Calculated properties

zircon-type SmAsO4 by r2SCAN (remark: 4f moments left out) → magnetic moment 0.00 μB/formula unit
tetragonal Hg3Rb2Te4 (space group P42/mcm) by r2SCAN+rVV10 → magnetic moment 0.00 μB/formula unit
monoclinic Cu3SeS5 (space group Cm) by r2SCAN+rVV10 → magnetic moment 0.00 μB/formula unit
monoclinic FeRbBr4 (space group P21/m) by r2SCAN+U+rVV10 → magnetic moment 0.00 μB/formula unit
cubic Fe3U3Sb4 (space group I-43d) by r2SCAN+rVV10 → magnetic moment 0.00 μB/formula unit
tetragonal Zr4SiAs (space group P4/mcc) by r2SCAN → magnetic moment 0.00 μB/formula unit
NaTh2Te6 (space group Immm) by r2SCAN+rVV10 → magnetic moment 0.00 μB/formula unit
cubic V4Cu3O12 (space group Im-3) by r2SCAN → magnetic moment 1.00 μB/formula unit
W3Se2S4 (space group Cm) by vdW-DF3-opt2 → magnetic moment 0.00 μB/formula unit
tetragonal MgLiKS2 (space group I-4m2) by r2SCAN+rVV10 → magnetic moment 0.00 μB/formula unit
hexagonal YF3 (space group P63/mmc) by optB86b-vdW → magnetic moment 0.00 μB/formula unit
orthorhombic CrSr2O4 (space group Fmmm) by r2SCAN (remark: not the ground state) → magnetic moment 0.00 μB/formula unit
LiAgCoF6 (space group P42nm) by r2SCANh → magnetic moment 0.00 μB/formula unit
tetragonal AlPt4Hf (space group I4/mmm) by r2SCAN → magnetic moment 0.00 μB/formula unit
trigonal W8Se9S16 (space group P-3) by r2SCAN+rVV10 → magnetic moment 0.00 μB/formula unit
orthorhombic TiMg5 (space group Pmma) by r2SCAN → magnetic moment 0.00 μB/formula unit
monoclinic MoSeBr3 (space group C2/m) by r2SCAN+rVV10 → magnetic moment 0.00 μB/formula unit
monoclinic NpTlK2Cl6 (space group P21/c) by r2SCAN+U → magnetic moment 4.0 μB/formula unit
tetragonal CuCeOS (space group P4/nmm) by SCAN+rVV10 → magnetic moment 1.0 μB/formula unit
rhombohedral BiPbNi3S2 (space group R-3m) by r2SCAN → magnetic moment 0.00 μB/formula unit
rhombohedral Rh2FeCuO5 (space group R3m) by r2SCAN+U → magnetic moment 0.00 μB/formula unit
tetragonal zircon BiVO4 (space group I41/amd) by r2SCAN+D4 → magnetic moment 0.00 μB/formula unit
NiGa2O4 (space group Imma) by r2SCAN+U → magnetic moment 0.00 μB/formula unit
orthorhombic ZnNi2Mn (space group Pmmm) by WC (remark: another spin order may be lower) → magnetic moment 4.32 μB/formula unit